Calculated properties

delafossite AgRhO2 was studied in r2SCAN + SOC (remark: The undoped crystal's own electrons and holes change the coefficient by 10 μV/K or more up to 10¹⁸ per cm³ at 600 K and up to 10¹⁹ at 900 K, and the second set's often at heavier doping and lower temperature too. Those values, of which some even have their sign reversed, hang on the gap, and on giving electrons and holes the same relaxation time. r2SCAN usually makes a gap too narrow. HSE06 gives these bands a gap of 2.12 eV), where its S_a (undoped, 600 K) equals -474 μV/K, its S_a (undoped, 900 K) equals -353 μV/K, its undoped c-axis Seebeck coefficient at 600 K equals -524 μV/K and its undoped c-axis Seebeck coefficient at 900 K equals -357 μV/K.

Within r2SCAN + SOC, NH4AgMoS4 (I-4, #82) (remark: The undoped crystal's own electrons and holes change the coefficient by 10 μV/K or more up to 10¹⁸ per cm³ at 900 K, and the second set's often at heavier doping and lower temperature too. Those values hang on the gap, and on giving electrons and holes the same relaxation time. r2SCAN usually makes a gap too narrow. HSE06 gives these bands a gap of 2.02 eV) is found to have a 900 K thermoelectric power (TEP) without doping of 144 μV/K.

Within r2SCAN + SOC, Cu2CdGeTe2S2 (C2) (remark: The undoped crystal's own electrons and holes change the coefficient by 10 μV/K or more up to 10¹⁸ per cm³ at 600 K and up to 10¹⁹ at 900 K, and the second set's often at heavier doping and lower temperature too. Those values, of which some even have their sign reversed, hang on the gap, and on giving electrons and holes the same relaxation time. r2SCAN usually makes a gap too narrow. HSE06 gives these bands a gap of 0.97 eV) is found to have an intrinsic Seebeck coefficient along the direction of highest electrical conductivity at 300 K of -266 μV/K, an intrinsic Seebeck coefficient along the direction of highest electrical conductivity at 600 K of -191 μV/K, an intrinsic Seebeck coefficient along the direction of highest electrical conductivity at 900 K of -152 μV/K, a Seebeck coefficient S of the undoped material at 300 K along the axis of second-highest conductivity of -434 μV/K, a Seebeck coefficient S of the undoped material at 600 K along the axis of second-highest conductivity of -214 μV/K and a Seebeck coefficient S of the undoped material at 900 K along the axis of second-highest conductivity of -137 μV/K.

NbSiSb (P4/nmm) was studied in r2SCAN + SOC (remark: The undoped crystal's own electrons and holes change the coefficient by 10 μV/K or more up to 10²¹ per cm³ at 300 K, up to 10²¹ at 600 K and up to 10²¹ at 900 K, and the second set's often at heavier doping and lower temperature too. Those values, of which some even have their sign reversed, hang on the overlap, and on giving electrons and holes the same relaxation time. HSE06 gives these bands no gap), where its S_a (undoped, 300 K) equals -8 μV/K, its S_a (undoped, 600 K) equals -8 μV/K, its S_a (undoped, 900 K) equals -6 μV/K, its undoped c-axis Seebeck coefficient at 600 K equals -10 μV/K and its undoped c-axis Seebeck coefficient at 900 K equals -13 μV/K.

Within HSE06 + SOC, In3AlSb4 (I-42m, #121) is found to have a S_a (undoped, 600 K) of -400 μV/K, a S_a (undoped, 900 K) of -282 μV/K, an undoped c-axis Seebeck coefficient at 600 K of -380 μV/K and an undoped c-axis Seebeck coefficient at 900 K of -252 μV/K.

Within HSE06 + SOC, Ba2Zn2Sb2O (P63/mmc, #194) is found to have a S_a (undoped, 900 K) of -93 μV/K.

Th2Re2Si2C (C2/m) was studied in HSE06 + SOC, where its intrinsic Seebeck coefficient along the direction of highest electrical conductivity at 300 K equals -26 μV/K, its intrinsic Seebeck coefficient along the direction of highest electrical conductivity at 600 K equals -26 μV/K, its intrinsic Seebeck coefficient along the direction of highest electrical conductivity at 900 K equals -23 μV/K, its Seebeck coefficient S of the undoped material at 300 K along the axis of second-highest conductivity equals -30 μV/K, its Seebeck coefficient S of the undoped material at 600 K along the axis of second-highest conductivity equals -50 μV/K and its Seebeck coefficient S of the undoped material at 900 K along the axis of second-highest conductivity equals -61 μV/K.

Ba2CdAs2 (Cmc21, #36) was studied in HSE06 + SOC, where its 600 K thermoelectric power (TEP) without doping equals -438 μV/K and its 900 K thermoelectric power (TEP) without doping equals -313 μV/K.

Within r2SCAN + SOC, Cu2HgGeSeS3 (Cm) (remark: The undoped crystal's own electrons and holes change the coefficient by 10 μV/K or more up to 10¹⁸ per cm³ at 300 K, up to 10¹⁹ at 600 K and up to 10²⁰ at 900 K, and the second set's often at heavier doping and lower temperature too. Those values, of which some even have their sign reversed, hang on the gap, and on giving electrons and holes the same relaxation time. r2SCAN usually makes a gap too narrow. HSE06 gives these bands a gap of 0.95 eV) is found to have a Seebeck coefficient S of the undoped material at 300 K along the principal axis of lowest conductivity of -262 μV/K, a Seebeck coefficient S of the undoped material at 600 K along the principal axis of lowest conductivity of -118 μV/K and a Seebeck coefficient S of the undoped material at 900 K along the principal axis of lowest conductivity of -111 μV/K.

AuTe2I (Pmma) was studied in r2SCAN + SOC (remark: The undoped crystal's own electrons and holes change the coefficient by 10 μV/K or more up to 10²⁰ per cm³ at 300 K, up to 10²⁰ at 600 K and up to 10²⁰ at 900 K, and the second set's often at heavier doping and lower temperature too. Those values hang on the overlap, and on giving electrons and holes the same relaxation time. r2SCAN can close a real gap. HSE06 gives these bands no gap), where its 300 K thermoelectric power (TEP) without doping equals 1 μV/K, its 600 K thermoelectric power (TEP) without doping equals 6 μV/K and its 900 K thermoelectric power (TEP) without doping equals 10 μV/K.

Within r2SCAN + SOC, Tl4GeS4 (Cc, #9) is found to have a 900 K thermoelectric power (TEP) without doping of -352 μV/K.

LaSeF (P-6m2, #187) was studied in r2SCAN + SOC, where its S_a (undoped, 900 K) equals -382 μV/K and its undoped c-axis Seebeck coefficient at 900 K equals -462 μV/K.

Within r2SCAN + SOC, IrBiAs (P21/c, #14) (remark: The undoped crystal's own electrons and holes change the coefficient by 10 μV/K or more up to 10¹⁸ per cm³ at 300 K, up to 10²⁰ at 600 K and up to 10²⁰ at 900 K, and the second set's often at heavier doping and lower temperature too. Those values hang on the gap, and on giving electrons and holes the same relaxation time. r2SCAN usually makes a gap too narrow. HSE06 gives these bands a gap of 0.35 eV) is found to have a 300 K thermoelectric power (TEP) without doping of 64 μV/K, a 600 K thermoelectric power (TEP) without doping of 31 μV/K and a 900 K thermoelectric power (TEP) without doping of 1 μV/K.

Within r2SCAN + SOC, TiPdSi (Pnma, #62) (remark: The undoped crystal's own electrons and holes change the coefficient by 10 μV/K or more up to 10²¹ per cm³ at 300 K, up to 10²¹ at 600 K and up to 10²¹ at 900 K, and the second set's often at heavier doping and lower temperature too. Those values hang on the overlap, and on giving electrons and holes the same relaxation time. HSE06 gives these bands no gap) is found to have a 300 K thermoelectric power (TEP) without doping of 36 μV/K, a 600 K thermoelectric power (TEP) without doping of 23 μV/K and a 900 K thermoelectric power (TEP) without doping of 12 μV/K.

CsCu2Sc3Te6 (C2/m, #12) was studied in r2SCAN + SOC (remark: The undoped crystal's own electrons and holes change the coefficient by 10 μV/K or more up to 10¹⁹ per cm³ at 300 K, up to 10¹⁹ at 600 K and up to 10²⁰ at 900 K, and the second set's often at heavier doping and lower temperature too. Those values hang on the gap, and on giving electrons and holes the same relaxation time. r2SCAN usually makes a gap too narrow. HSE06 gives these bands a gap of 0.47 eV), where its Seebeck coefficient S of the undoped material at 300 K along the principal axis of lowest conductivity equals 43 μV/K, its Seebeck coefficient S of the undoped material at 600 K along the principal axis of lowest conductivity equals 43 μV/K and its Seebeck coefficient S of the undoped material at 900 K along the principal axis of lowest conductivity equals 62 μV/K.

Within r2SCAN + SOC, YAlC (Cmcm, #63) (remark: The undoped crystal's own electrons and holes change the coefficient by 10 μV/K or more up to 10²¹ per cm³ at 300 K, up to 10²¹ at 600 K and up to 10²¹ at 900 K, and the second set's often at heavier doping and lower temperature too. Those values, of which some even have their sign reversed, hang on the overlap, and on giving electrons and holes the same relaxation time. r2SCAN can close a real gap. HSE06 gives these bands no gap) is found to have an undoped c-axis Seebeck coefficient at 300 K of -7 μV/K, an undoped c-axis Seebeck coefficient at 600 K of -12 μV/K and an undoped c-axis Seebeck coefficient at 900 K of -16 μV/K.

Within HSE06 + SOC, Sr5Bi3F (I4/mcm, #140) is found to have a S_a (undoped, 300 K) of 32 μV/K, a S_a (undoped, 600 K) of 60 μV/K, a S_a (undoped, 900 K) of 71 μV/K, an undoped c-axis Seebeck coefficient at 300 K of -122 μV/K, an undoped c-axis Seebeck coefficient at 600 K of -152 μV/K and an undoped c-axis Seebeck coefficient at 900 K of -175 μV/K.

Cu2InAlSe2S2 (C2) was studied in r2SCAN + SOC (remark: The undoped crystal's own electrons and holes change the coefficient by 10 μV/K or more up to 10¹⁸ per cm³ at 900 K, and the second set's often at heavier doping and lower temperature too. Those values hang on the gap, and on giving electrons and holes the same relaxation time. r2SCAN usually makes a gap too narrow. HSE06 gives these bands a gap of 1.71 eV), where its intrinsic Seebeck coefficient along the direction of highest electrical conductivity at 600 K equals -590 μV/K, its intrinsic Seebeck coefficient along the direction of highest electrical conductivity at 900 K equals -393 μV/K, its Seebeck coefficient S of the undoped material at 600 K along the axis of second-highest conductivity equals -600 μV/K, its Seebeck coefficient S of the undoped material at 900 K along the axis of second-highest conductivity equals -401 μV/K, its Seebeck coefficient S of the undoped material at 600 K along the principal axis of lowest conductivity equals -547 μV/K and its Seebeck coefficient S of the undoped material at 900 K along the principal axis of lowest conductivity equals -366 μV/K.

Ca5Ga2As6 (Pbam, #55) was studied in HSE06 + SOC, where its S_a (undoped, 600 K) equals -495 μV/K, its S_a (undoped, 900 K) equals -332 μV/K, its intrinsic b-axis thermopower at 600 K equals -506 μV/K, its intrinsic b-axis thermopower at 900 K equals -384 μV/K and its undoped c-axis Seebeck coefficient at 900 K equals 42 μV/K.

Hg4BeSe5 (I-4, #82) was studied in HSE06 + SOC, where its S_a (undoped, 300 K) equals -695 μV/K, its S_a (undoped, 600 K) equals -337 μV/K, its S_a (undoped, 900 K) equals -221 μV/K, its undoped c-axis Seebeck coefficient at 300 K equals -711 μV/K, its undoped c-axis Seebeck coefficient at 600 K equals -350 μV/K and its undoped c-axis Seebeck coefficient at 900 K equals -234 μV/K.

Within r2SCAN + SOC, SrAgP (P63/mmc) (remark: The undoped crystal's own electrons and holes change the coefficient by 10 μV/K or more up to 10¹⁸ per cm³ at 600 K and up to 10¹⁹ at 900 K, and the second set's often at heavier doping and lower temperature too. Those values hang on the gap, and on giving electrons and holes the same relaxation time. r2SCAN usually makes a gap too narrow. HSE06 gives these bands a gap of 0.89 eV) is found to have a 300 K thermoelectric power (TEP) without doping of 452 μV/K, a 600 K thermoelectric power (TEP) without doping of 256 μV/K and a 900 K thermoelectric power (TEP) without doping of 174 μV/K.

Ag2SO4 (I-42m) was studied in r2SCAN + SOC, where its 900 K thermoelectric power (TEP) without doping equals -342 μV/K.

Within r2SCAN + SOC, CdSc2S4 (Fd-3m) is found to have a 900 K thermoelectric power (TEP) without doping of -315 μV/K.

SrAg2GeSe4 (I222, #23) was studied in r2SCAN + SOC (remark: The undoped crystal's own electrons and holes change the coefficient by 10 μV/K or more up to 10¹⁹ per cm³ at 600 K and up to 10¹⁹ at 900 K, and the second set's often at heavier doping and lower temperature too. Those values hang on the gap, and on giving electrons and holes the same relaxation time. r2SCAN usually makes a gap too narrow. HSE06 gives these bands a gap of 0.73 eV), where its 300 K thermoelectric power (TEP) without doping equals 22 μV/K, its 600 K thermoelectric power (TEP) without doping equals -5 μV/K and its 900 K thermoelectric power (TEP) without doping equals -6 μV/K.